Simulation summary

formula & space group & functional & CBM effective mass [m_0] \\
\hline
Li3SmTb2S6 & C2/m & r²SCAN & 0.47 \\